compound  space group  functional  result
CaSnO3  Pnma  r²SCAN  conventional cell volume 247.4 Å³; number of atoms in the cell 20; volume per atom 12.37 Å³
C7H5O2Cl  P21, monoclinic  r2SCAN+rVV10  cell volume V (Z = 2) 308.1 Å³
Pr5Ir2O12  C2/m, monoclinic  r²SCAN  volume of the conventional unit cell 571.9 Å³; number of formula units Z 2
ErTa3O9  P21/m  r²SCAN  cell volume V (26 atoms) 300.3 Å³; volume per atom 11.55 Å³
Ba2Mg2Au2SiGe3  C2, monoclinic  PET-MAD-S 1.6 (machine-learned potential)  unit cell volume 457.1 Å³; number of formula units Z 2
KRbAgRhF6  F-43m, cubic  PET-MAD-S 1.6 (machine-learned potential)  unit cell volume (40 atoms) 649.4 Å³
TbPO4  P21/c, monoclinic  r²SCAN  unit cell volume (Z = 4) 273.6 Å³
vacancy-ordered double perovskite Cs2SnCl6  -  PET-OMat-S (machine-learned potential)  unit-cell volume (36 atoms) 1246 Å³; volume per atom 34.60 Å³
Li2In2SnSi  I-42d, tetragonal  r²SCAN  unit cell volume 542.9 Å³; number of formula units Z 4
SmBiAl2Mo2O12  P-3, trigonal  r2SCAN+U  volume of the unit cell (Z = 1) 218.5 Å³
InHBr  Immm, orthorhombic  WC  unit-cell volume 316.5 Å³; number of atoms in the cell 12
ScRh2  Fd-3m, cubic  r²SCAN  conventional cell volume (24 atoms) 388.3 Å³
MgZnF4  I41md, tetragonal  r2SCAN+D4  unit cell volume 266.8 Å³; number of formula units Z 4
Ca2MgCu3Ga4  P-4m2, tetragonal  r²SCAN  unit cell volume 184.3 Å³; number of formula units Z 1; volume per atom 18.43 Å³
VGa3  I4/mmm, tetragonal  GGA-PBE  cell volume V (Z = 2) 119.1 Å³; volume per atom 14.89 Å³
LaW4O12  Im-3m  r2SCAN+U  unit-cell volume 459.0 Å³; number of atoms in the cell 34
Zn2HgS2Te  P3m1, trigonal  GGA-PBEsol  unit-cell volume (6 atoms) 142.8 Å³
Mn3Ir  P63/mmc  GGA-PBEsol  unit cell volume (Z = 2) 90.18 Å³
Sc2Bi  P4/nmm, tetragonal  r²SCAN  volume of the conventional unit cell 147.4 Å³; number of formula units Z 2
BaW2O6  C2/m, monoclinic  r2SCAN+U  unit cell volume 281.9 Å³; number of formula units Z 2; volume per atom 15.66 Å³
BaPbTi2O6  Pmm2, orthorhombic  HSE  volume of the conventional unit cell 127.2 Å³; number of formula units Z 1
α-Co2SiO4  -  PBE+U  cell volume (Z = 4) 307.7 Å³; volume per atom 10.99 Å³
InGaF6  R-3, rhombohedral  PET-MAD-S 1.6 (machine-learned potential)  conventional cell volume (hexagonal axes) 308.8 Å³; number of formula units Z 3
Mg4HfN4  R-3m, rhombohedral  r²SCAN  volume of the unit cell (hexagonal axes) 313.7 Å³; number of formula units Z 3
K2HfF6  Fm-3m, cubic  GGA-PBE  cell volume 667.8 Å³; number of formula units Z 4; volume per atom 18.55 Å³
In7Ga24BN32  P-43m  r2SCANh  unit cell volume (64 atoms) 762.2 Å³; volume per atom 11.91 Å³
ordered Mg0.25Zn0.75S  P-4m2, tetragonal  r²SCAN  volume of the conventional unit cell 162.5 Å³; number of atoms in the cell 8
Y2BeS4  Pnma, orthorhombic  r²SCAN  volume of the unit cell 635.6 Å³; number of formula units Z 4
ScWN3  Pmc21, orthorhombic  PET-MAD-S 1.6 (machine-learned potential)  conventional cell volume 118.3 Å³; number of formula units Z 2
Pt2CuIn  P4/mmm, tetragonal  LDA  cell volume V 58.94 Å³; number of formula units Z 1; volume per atom 14.74 Å³
Sm3InO  Pm-3m, cubic  MACE-MPA-0 (machine-learned potential)  cell volume V (5 atoms) 119.6 Å³
Cu2MgSiO4  P-3m1, trigonal  rigid-ion Morse (force field)  conventional cell volume (8 atoms) 87.87 Å³